[r2SCAN+rVV10] TlCu₂SnCl₈ (thallium copper tin chloride) (P1̄), 119Sn Mössbauer spectrum: Sn isomer shift relative to CaSnO₃ or SnO₂ = 0.78 mm/s, Sn quadrupole splitting = 0.87 mm/s, EFG Vzz (Sn) = -10.3 ×10²¹ V/m², asymmetry parameter of the electric field gradient at Sn = 0.41
[r2SCAN] Mg-Ni-Sn compound Mg₂Ni₃Sn (R3̄m), 119Sn Mössbauer spectrum: Sn isomer shift relative to CaSnO₃ or SnO₂ = 1.57 mm/s, Sn quadrupole splitting = 1.37 mm/s, EFG Vzz (Sn) = -16.5 ×10²¹ V/m², asymmetry parameter of the electric field gradient at Sn = 0.00
[r2SCAN+rVV10] K₂CdSnCl₆ (potassium cadmium tin chloride) (R3), 119Sn Mössbauer spectrum: Sn isomer shift relative to CaSnO₃ or SnO₂ = 4.33 mm/s, Sn quadrupole splitting = -0.10 mm/s, EFG Vzz (Sn) = 1.24 ×10²¹ V/m², asymmetry parameter of the electric field gradient at Sn = 0.00
[r2SCAN] Sr-In-Sn compound Sr₂In₇Sn (P4̄m2), 119Sn Mössbauer spectrum: Sn isomer shift relative to CaSnO₃ or SnO₂ = 2.44 mm/s, Sn quadrupole splitting = 0.98 mm/s, EFG Vzz (Sn) = -11.8 ×10²¹ V/m², asymmetry parameter of the electric field gradient at Sn = 0.00